Compound  Functional  Remark  Static dielectric constant ε0
amorphous Sb39Se37Te24  DFT-r2SCAN  a learned potential made the glass  36.4
amorphous Hf82Sc18 oxynitride with 24% N  DFT-r2SCAN  a learned potential made the glass  22.6
amorphous Ti0.44Si0.29Ta0.27O2.13  DFT-r2SCAN  a learned potential made the glass  14.913
amorphous Si–N (65 at.% Si and 35 at.% N, 2.403 g/cc)  DFT-r2SCAN  a learned potential made the glass  12.304
amorphous Ti0.55La0.21Hf0.14Si0.1O1.89  DFT-r2SCAN  a learned potential made the glass  23.020
amorphous Hf0.18Ti0.07Te0.75O2  DFT-r2SCAN  a learned potential made the glass  18.949
amorphous Ge33Te67  DFT-r2SCAN  a learned potential made the glass  27.484
amorphous Hf0.36Sc0.36Al0.28O1.68  DFT-r2SCAN  a learned potential made the glass  16.1
amorphous B0.33Si0.31Ca0.27Al0.09O1.52  DFT-r2SCAN  a learned potential made the glass  6.440
amorphous Ge42As22S27Te9  DFT-r2SCAN  a learned potential made the glass  17.9
amorphous Zn0.38Sn0.32In0.3Ox  DFT-r2SCAN  a learned potential made the glass  14.913
glassy Ge<sub>14</sub>Te<sub>46</sub>Se<sub>40</sub>  r2SCAN+rVV10  a learned potential made the glass  34.9
amorphous Ta40La36Hf24 oxide  DFT-r2SCAN  a learned potential made the glass  23.126
amorphous Hf0.52Si0.33La0.15O1.93  DFT-r2SCAN  a learned potential made the glass  14.430
amorphous Si77P23 oxide  DFT-r2SCAN  a learned potential made the glass  4.090
amorphous Si0.7Y0.3O1.85  DFT-r2SCAN  a learned potential made the glass  7.622
amorphous aluminum silicon oxynitride (Si/(Al+Si) = 0.35, N/(N+O) = 0.2)  DFT-r2SCAN  a learned potential made the glass  8.263
amorphous Sn0.59Zn0.41Ox  DFT-r2SCAN  a learned potential made the glass  14.862
amorphous Si–B–N (46 at.% Si, 5 at.% B and 49 at.% N, 2.811 g/cc)  DFT-r2SCAN  a learned potential made the glass  10.0
amorphous Ga0.23Ge0.08Te0.48Se0.21  DFT-r2SCAN  a learned potential made the glass  23.256
amorphous Ga0.87Mg0.13O1.44  DFT-r2SCAN  a learned potential made the glass  12.268
amorphous Si57Y30Al13 oxynitride with 55% N  DFT-r2SCAN  a learned potential made the glass  11.9
amorphous Ge–Te–Se (50 at.% Ge, 20 at.% Te and 30 at.% Se)  DFT-r2SCAN  a learned potential made the glass  25.569
amorphous Sn0.43Ga0.36Si0.21O1.82  DFT-r2SCAN  a learned potential made the glass  11.099